First-principles data

crystal, space group, theory, result
ZrNbN, P4/nmm, mBEEF, unit cell volume 85.43 Å³; number of formula units Z 2
Ca2Os2Ge2C, C2/m, HSE06 hybrid DFT, unit cell volume (14 atoms) 253.5 Å³
LaTa₂NbN₆, I4/mmm, r2SCAN meta-GGA, unit cell volume 500.0 Å³; number of formula units Z 4
Zn₂SiGeAs₄, Ama2, SevenNet-l3i5 (machine-learned potential), unit-cell volume 738.7 Å³; number of atoms in the cell 32
Li3Mn4O8, C2/m, r2SCAN+U, volume of the unit cell (Z = 2) 289.2 Å³; volume per atom 9.640 Å³
AgZnScSe3, Cm, GGA-PBEsol, volume of the unit cell 302.2 Å³; number of atoms in the cell 12; volume per atom 25.18 Å³
ZnHg₂SeTe₂, C2, r2SCAN meta-GGA, conventional cell volume (Z = 2) 352.5 Å³; volume per atom 29.38 Å³
aluminium sulfide, R-3c, PET-MAD-S 1.6 (machine-learned potential), unit cell volume (hexagonal axes) 518.3 Å³; number of formula units Z 6
TaZn2, Fd-3m, r2SCAN meta-GGA, conventional cell volume 348.8 Å³; number of atoms in the cell 24; volume per atom 14.53 Å³
Ba₂SrIn₂AsP₃, Cm, HSE06 hybrid DFT, unit cell volume (18 atoms) 516.8 Å³
zirconium orthosilicate, P2₁/c, r2SCAN meta-GGA, volume of the unit cell 120.7 Å³; number of atoms in the cell 12
Ta₂GeC, R3m, GGA-PBEsol, volume of the unit cell (hexagonal axes) 166.6 Å³; number of atoms in the cell 12
CoBi, P6₃/mmc, AM05, volume of the unit cell (4 atoms) 73.21 Å³; volume per atom 18.30 Å³
SrHgSe₂, Pmc2₁, r2SCAN+rVV10, volume of the unit cell 451.5 Å³; number of formula units Z 4
BiMoN3, Pmc21, r2SCAN+SOC, unit cell volume (Z = 2) 143.4 Å³
sodium hexafluoronickelate(III), P2₁/c, r2SCAN meta-GGA, volume of the unit cell 237.0 Å³; number of atoms in the cell 20
La₂CdO₄, Fd-3m, HSE06 hybrid DFT, unit-cell volume 1014 Å³; number of atoms in the cell 56
Na₂GeS₃, P2₁/c, r2SCAN meta-GGA, conventional cell volume (24 atoms) 560.6 Å³
B2 CdAg, -, r2SCAN meta-GGA, volume of the conventional unit cell 37.38 Å³; number of formula units Z 1
PaCo₂SiC, Cmcm, r2SCAN meta-GGA, cell volume (Z = 4) 262.2 Å³; volume per atom 13.11 Å³
TlPuSn₂Cl₈, P-1, r2SCAN+U, unit cell volume (12 atoms) 389.6 Å³
FeCoAl2, Fm-3m, PW91, unit cell volume (Z = 4) 187.8 Å³
AuI, Cmcm, HSE06+D3(BJ), unit cell volume 250.3 Å³; number of formula units Z 4
ordered Si₀.₅Ge₀.₄Sn₀.₁, Imm2, PET-OMat-S (machine-learned potential), unit cell volume (20 atoms) 461.4 Å³